| Crystal | Space group | Method | Result |
|---|---|---|---|
| Rb2ZnPo2 | Ibam | PBEsol | unit cell volume 808.8 Å³; number of formula units Z 4 |
| CaOBr | C2/m | PET-MAD-S 1.6 (machine-learned potential) | unit cell volume (Z = 4) 271.7 Å³; volume per atom 22.64 Å³ |
| Pb2KCuS2F2 | P-4m2 | SevenNet-0 (machine-learned potential) | unit cell volume 167.5 Å³; number of formula units Z 1; volume per atom 20.94 Å³ |
| Cu2CdHfSe2Te2 | Fmm2 | r²SCAN | unit cell volume 866.4 Å³; number of atoms in the cell 32 |
| Mg₂CdS₂Se | R3m, rhombohedral | OFR2 | unit cell volume (hexagonal axes) 434.8 Å³; number of atoms in the cell 18; volume per atom 24.16 Å³ |
| tantalum oxide Ta₆O | C2/m, monoclinic | HSE06 | unit cell volume (Z = 2) 227.4 Å³ |
| intermetallic Au₂Ni₂SnBi | Cmcm, orthorhombic | PET-OMat-S (machine-learned potential) | unit cell volume 454.5 Å³; number of formula units Z 4 |
| manganese platinum selenide MnPtSe₂ | P-3m1, trigonal | PBE | unit cell volume (Z = 1) 74.97 Å³ |